Computed values

r2SCAN meta-GGA predicts that Au1 Ru4 Sc5 (P4/mmm) has a density of 8.15 g/cm³, an energy above competing phases of 5 meV/atom, a cohesive energy of 5.54 eV/atom and a states at Fermi level of 0.47 per eV per atom. HSE06 hybrid DFT gives the inner-shell 1s electrons of O atoms in O5 V1 Y2 (C2/c) a binding energy from the valence band top of 528.46 eV. r2SCAN meta-GGA gives Hf5TiC6 (C2/m) an elastic constant (C44) of 196 GPa, an elastic constant (C55) of 195 GPa, an elastic constant (C66) of 189 GPa, an elastic constant (C15) of -7.5 GPa, an elastic constant (C25) of 6.5 GPa and an elastic constant (C35) of 0.2 GPa. GFN1-xTB (tight binding) gives As2 B4 P1 Sb1 (R3m) (+1% (11-20) biaxial strain, out-of-plane dimension fixed) a lowest optical phonon at the zone centre (negative if imaginary) of 78.65 cm⁻¹. DFT (PBEsol) predicts that TaAl2Cu (P4/mmm) has a formation energy of -0.26 eV/atom. r²SCAN+rVV10 with HSE06 band edges gives orthorhombic tantalum(V) nitride (110) covered by hexagonal BaTiSi3O9(11-20) a valence offset (film less substrate) of -2.37 eV and a conduction offset (film less substrate) of 0.457 eV. WC gives the Mo3 Ta4(100) surface (C2/m) (5.1-Å-thick slab) a work function of 3.87 eV. r2SCAN meta-GGA gives Ca1 Pd3 Si2 (Imma) a reflectance (450 nm) of 44 %, a reflectance (550 nm) of 44 %, a reflectance (633 nm) of 39 % and a reflectance (650 nm) of 40 %.